Q: What does r2SCAN+U give for KFeAs<sub>2</sub>O<sub>7</sub> (P-1)?
A: The elastic constant C<sub>11</sub> is 75.9 GPa, the elastic constant C<sub>12</sub> is 24.1 GPa, the elastic constant C<sub>13</sub> is 35.5 GPa, the elastic constant C<sub>22</sub> is 95.4 GPa, the elastic constant C<sub>23</sub> is 9.9 GPa and the elastic constant C<sub>33</sub> is 80.7 GPa.

Q: What does r2SCAN+rVV10 give for C<sub>9</sub>H<sub>21</sub>P (P-1)?
A: The calculated band-gap energy is 4.73 eV.

Q: What does r2SCAN give for TaNiCuSi<sub>2</sub> (I-4m2)?
A: The minimum optical phonon frequency ω<sub>min</sub> at the Γ point (imaginary modes negative) is 139.3 cm-1.

Task: estimate the r2SCAN+rVV10 result for Pm<sub>2</sub>Se<sub>5</sub> (Cmcm) (remark: 4f moments left out).
Answer: net magnetic moment μ 0.00 μB/atom

Q: What does r2SCAN+U shifted to the HSE06 gap give for CaFeV(P<sub>2</sub>O<sub>7</sub>)<sub>2</sub> (P1)?
A: The refractive index for 589 nm light polarised at an angle of 45° to the b-axis is 1.71, the refractive index for 589 nm light polarised at an angle of 48° to the b-axis is 1.73 and the refractive index at 589 nm in a direction 44° from the a axis is 1.77.

Task: estimate the r2SCAN+rVV10 result for γ-glycine (Gly).
Answer: modulus of rigidity (G) 15.0 GPa, Young's modulus 38.9 GPa, Poisson coefficient 0.30, ρ 1.67 g/cm^3, bulk modulus −V(∂P/∂V) 31.2 GPa and A^U 1.3

Q: What does r2SCAN give for MgP<sub>2</sub> (P4<sub>3</sub>2<sub>1</sub>2) (remark: signs depend on the cell's orientation)?
A: The e14 coefficient is 0.01 C/m².

Q: What does HSE06 with spin–orbit coupling give for electrons in Ca4YO(BO3)3 (Cm)?
A: The maximum PF/τ at room temperature is 3.2 ×10¹⁰ W/(m K² s), the maximum PF/τ at 600 K is 9.2 ×10¹⁰ W/(m K² s) and the maximum PF/τ at 900 K is 16 ×10¹⁰ W/(m K² s).

Task: estimate the r2SCAN result for CaC<sub>6</sub> (P6/mmm).
Answer: net magnetic moment μ 0.00 μB/atom

Q: What does r2SCAN+rVV10 give for KHg(CN)<sub>2</sub>Cl·H<sub>2</sub>O (Pnma)?
A: The avg. on-site spring constant k of K is 38 N/m, the avg. on-site spring constant k of Hg is 176 N/m, the avg. on-site spring constant k of C is 732 N/m, the avg. on-site spring constant k of O is 569 N/m, the avg. on-site spring constant k of N is 635 N/m and the avg. on-site spring constant k of H is 282 N/m.

Task: estimate the HSE06 result for CaInGaO4 (P21/c).
Answer: calculated band-gap energy 4.19 eV

Q: What does r2SCAN give for Li2TaNbRu2Si2 (P-4m2)?
A: The calculated band-gap energy is 0.49 eV.

Q: What does r2SCAN+rVV10 give for C14H11NO2 (P-1)?
A: The calculated direct gap E<sub>g</sub>^dir is 2.85 eV.

Q: What does r2SCAN+rVV10 give for FrSbO<sub>3</sub> (R-3)?
A: The modulus of rigidity (G) is 18.9 GPa, the Young's modulus is 47.0 GPa, the Poisson coefficient is 0.24, the ρ is 6.07 g/cm^3, the bulk modulus −V(∂P/∂V) is 12.5 GPa and the A^U is 6.7.

Task: estimate the r2SCAN result for the (113) face of WMn<sub>5</sub>Al<sub>2</sub> (P4/mmm).
Answer: surface energy γ 1.92 J/m2

Task: estimate the r2SCAN+rVV10 result for KPbLaCl<sub>6</sub> (P4<sub>2</sub>nm).
Answer: cell volume per atom 33.9 A^3/atom

Q: What does r2SCAN give for WFe<sub>2</sub>Ni (I-4m2)?
A: The V<sub>zz</sub>(W) is 4.34 ×10²¹ V/m², the asymmetry parameter of the electric field gradient at W is 0.00, the V<sub>zz</sub>(Ni) is -1.02 ×10²¹ V/m², the asymmetry parameter of the electric field gradient at Ni is 0.00, the Ni quadrupolar coupling constant C<sub>Q</sub> (absolute value) is 4.01 MHz and the highest nuclear quadrupole resonance frequency of nickel is 2.00 MHz.

Q: What does r2SCAN+rVV10 with HSE06 band edges give for a magnesium hydride (110) (P4<sub>2</sub>/mnm)/Ba<sub>2</sub>ZnO<sub>3</sub> (010) (C2/c) junction?
A: The valence band lineup (film measured from the substrate) is -3.20 eV and the conduction band lineup (film measured from the substrate) is -2.79 eV.

Q: What does the RPA on formation and cohesion (on r2SCAN's orbitals) give for antiperovskite Mn3AgN?
A: The RPA atomization energy per atom is 3.20 eV atom⁻¹.

Task: estimate the r2SCAN+rVV10 and HSE06 result for CsGdS<sub>2</sub> (R-3m).
Answer: highest polar LO phonon frequency 287 cm-1

Q: What does r2SCAN give for Hf<sub>8</sub>CN (Fm-3m)?
A: The ρ is 13.02 g/cm^3, the nearest-neighbor distance averaged over all atoms is 2.440 Å, the cell length a is 9.051 Å and the mean radius of the first coordination shell around the hafnium site is 2.888 Å.

Task: estimate the r2SCAN result for LaAgGa<sub>5</sub> (P4/mmm).
Answer: reflectivity (450 nm) 65 %, reflectivity (550 nm) 73 %, reflectivity (633 nm) 72 % and reflectivity (650 nm) 72 %

Q: What does r2SCAN give for La2CoSi2 (C2/m)?
A: The g(E<sub>F</sub>) is 0.51 per eV per atom.

Q: What does r2SCAN give for Cs<sub>3</sub>As<sub>2</sub>F<sub>9</sub> (P-3m1)?
A: The in-plane (ab) electron effective mass is 1.2 m0 and the m<sub>e</sub>*[001] is 1.3 m0.

Q: What does r2SCAN+rVV10 give for In15GaBi4 (P4/mmm)?
A: The reflection dip wavelength λ<sub>dip</sub> is 610 nm and the R<sub>min</sub> at the reflectivity dip is 80 %.

Q: What does PET-MAD-S 1.6 (machine-learned potential) give for Ca<sub>3</sub>GeF<sub>2</sub> (Cmcm) (constrained to the Ca<sub>3</sub>SnF<sub>2</sub> lattice)?
A: The minimum optical phonon frequency ω<sub>min</sub> at the Γ point (imaginary modes negative) is 79.75 cm-1.

Task: estimate the HSE06 result for the point defect Cr<sub>Al</sub> in amorphous Hf<sub>12.5</sub>Al<sub>25</sub>O<sub>62.5</sub> (remark: this method failed its lab check; a learned potential made the glass).
Answer: σ of ε(+2/+1) − E<sub>VBM</sub> over sites 0.32 eV, σ of ε(+1/0) − E<sub>VBM</sub> over sites 0.36 eV and σ of ε(0/-1) − E<sub>VBM</sub> over sites 0.22 eV

Q: What does r2SCAN with HSE06 band edges give for the point defect Tm<sub>Ca</sub> in Ca<sub>3</sub>Zn<sub>3</sub>Te<sub>2</sub>O<sub>12</sub> garnet (optimal growth conditions for forming the defect)?
A: The defect formation energy ΔH<sub>D</sub>,q (q = +1, E<sub>F</sub> = E<sub>V</sub>) is -2.67 eV.

Task: estimate the r2SCAN result for the (100) face of LaPdGa (Pnma) (outermost layer Pd, subsurface Ga).
Answer: displacement of surface palladium atoms away from the middle of the slab -0.33 Å

Q: What does r2SCAN give for Fe<sub>4</sub>Ni<sub>4</sub>N (I4/mmm)?
A: The net magnetic moment μ is 1.50 μB/atom.

Q: What does r2SCAN+D4 give for Al substituting for Zn in ZnO2 (Pa-3) (1 in 16)?
A: The total spin moment m<sub>s</sub> of the cell is 1 Bohr magnetons and the largest atomic spin magnetic moment is 0.061 Bohr magnetons.

Task: estimate the r2SCAN result for BaTa<sub>2</sub>V<sub>2</sub>O<sub>11</sub> (R-3m).
Answer: pressure coefficient of the band gap dE_g/dP 13.1 meV/GPa, calculated hydrostatic deformation potential of the gap (dE_g/dlnV) -1.20 eV, calculated logarithmic volume derivative of the minimum direct bandgap -1.22 eV and bulk modulus −V(∂P/∂V) 91.6 GPa